Calculated properties

Task: estimate the EAM (force field) result for Pt3Ag5 in Cmmm.
Answer: unit cell volume (Z = 2) 250.3 Å³

Task: estimate the DFT-PBEsol result for Ni<sub>3</sub>Fe in R-3m.
Answer: unit-cell volume (hexagonal axes, 12 atoms) 126.5 Å³ and volume per atom 10.54 Å³

Q: What does PET-OMAD-S (machine-learned potential) give for Zn<sub>3</sub>Ge in Pm-3m?
A: The conventional cell volume is 61.55 Å³ and the number of formula units Z is 1.

Q: What does rVV10 give for C<sub>14</sub>H<sub>14</sub>Cl<sub>2</sub>N<sub>2</sub>OCd in P-1?
A: The unit cell volume is 743.5 Å³, the number of atoms in the cell is 68 and the volume per atom is 10.93 Å³.

Task: estimate the rVV10 result for HfTaSe<sub>2</sub>Te<sub>2</sub> in P-3m1.
Answer: unit cell volume (Z = 1) 161.1 Å³

Q: What does DFT-PBEsol give for eta-Cu2In in P63/mmc?
A: The unit cell volume is 88.06 Å³ and the number of formula units Z is 2.

Task: estimate the r2SCAN+rVV10 result for CsSrAl<sub>5</sub>Ge in P4/nmm.
Answer: cell volume V (Z = 2) 393.3 Å³ and volume per atom 24.58 Å³

Task: estimate the r2SCAN+U+rVV10 result for Cs<sub>2</sub>MoBr<sub>2</sub>Cl<sub>4</sub> in I4/mmm.
Answer: cell volume 561.1 Å³, number of formula units Z 2 and volume per atom 31.17 Å³

Task: estimate the DFT-r2SCAN result for AlAgF<sub>6</sub> in R-3.
Answer: cell volume V (hexagonal axes, 24 atoms) 281.3 Å³ and volume per atom 11.72 Å³

Task: estimate the MACE-MPA-0 (machine-learned potential) result for Sr3SnSe in P3m1.
Answer: conventional cell volume 198.6 Å³, number of formula units Z 1 and volume per atom 39.72 Å³

Task: estimate the DFT-PBEsol result for Cu3Ge in I4/mmm.
Answer: unit cell volume 97.79 Å³ and number of atoms in the cell 8

Task: estimate the SevenNet-0 (machine-learned potential) result for zincblende CdO.
Answer: unit-cell volume (8 atoms) 136.4 Å³

Q: What does DFT-r2SCAN give for Sc<sub>4</sub>ZrN<sub>2</sub> in Imm2?
A: The unit cell volume is 239.4 Å³, the number of formula units Z is 2 and the volume per atom is 17.10 Å³.

Q: What does DFT-r2SCAN give for Hf<sub>3</sub>TaFe<sub>4</sub>Sn<sub>4</sub> in P-43m?
A: The conventional cell volume (12 atoms) is 234.4 Å³.

Q: What does DFT-r2SCAN give for Sc<sub>3</sub>PdAl<sub>2</sub> in Fd-3m?
A: The unit cell volume (Z = 16) is 1847 Å³.

Q: What does DFT-PBEsol give for CaP3 in C2/m?
A: The cell volume is 307.0 Å³, the number of atoms in the cell is 16 and the volume per atom is 19.19 Å³.

Task: estimate the MACE-MPA-0 (machine-learned potential) result for Ti<sub>2</sub>Te in P6<sub>3</sub>/mmc.
Answer: unit cell volume 122.7 Å³ and number of formula units Z 2

Q: What does r2SCAN+rVV10 give for CaB<sub>2</sub>C<sub>6</sub> in Cmmm?
A: The volume of the unit cell (18 atoms) is 205.4 Å³.

Task: estimate the DFT-r2SCAN result for LaNbO<sub>3</sub>(TeO<sub>3</sub>) in P-1.
Answer: cell volume V (36 atoms) 523.8 Å³

Q: What does r2SCAN+rVV10 give for SrZn<sub>2</sub>Sb<sub>2</sub> in P-3m1?
A: The unit-cell volume (5 atoms) is 133.9 Å³.

Task: estimate the DFT-PBEsol result for ZnCdSeTe in P3m1.
Answer: volume of the conventional unit cell 337.3 Å³ and number of formula units Z 3

Q: What does DFT-PBEsol give for CaAlTaO5 in C2/c?
A: The unit-cell volume (Z = 4) is 401.4 Å³ and the volume per atom is 12.54 Å³.

Task: estimate the PET-MAD-S 1.6 (machine-learned potential) result for TaNbWC<sub>2</sub> in P2/m.
Answer: unit cell volume (Z = 2) 123.7 Å³ and volume per atom 12.37 Å³

Task: estimate the PET-OMat-S (machine-learned potential) result for Hf2TiC3 in I4/mmm.
Answer: unit cell volume (Z = 2) 142.1 Å³

Q: What does DFT-PBEsol give for EuYRu<sub>4</sub>Al<sub>6</sub> in P6/mmm?
A: The conventional cell volume is 204.1 Å³ and the number of atoms in the cell is 12.

Task: estimate the PET-OMat-S (machine-learned potential) result for Sr<sub>2</sub>AuGa in R3m.
Answer: unit cell volume (hexagonal axes) 432.0 Å³ and number of atoms in the cell 12

Task: estimate the DFT-r2SCAN result for SrPd<sub>3</sub>Sb<sub>2</sub> in C2/m.
Answer: unit-cell volume (36 atoms) 777.6 Å³

Task: estimate the DFT (LDA) result for Ga<sub>4</sub>PN<sub>3</sub> in P-43m.
Answer: volume of the conventional unit cell 105.1 Å³ and number of atoms in the cell 8

Task: estimate the DFT-HSE06 result for Au<sub>2</sub>AsPO<sub>6</sub> in Cm.
Answer: unit cell volume 432.6 Å³ and number of atoms in the cell 20

Task: estimate the DFT-r2SCAN result for Sc<sub>3</sub>PtZn<sub>3</sub>Si<sub>2</sub> in P-62m.
Answer: cell volume V 151.3 Å³, number of formula units Z 1 and volume per atom 16.81 Å³

Task: estimate the DFT-r2SCAN result for Ba<sub>2</sub>PCl in R-3m.
Answer: unit cell volume (hexagonal axes) 425.9 Å³ and number of atoms in the cell 12

Task: estimate the DFT-r2SCAN result for SrLa<sub>2</sub>In<sub>3</sub> in P4/mmm.
Answer: unit cell volume 191.1 Å³ and number of formula units Z 1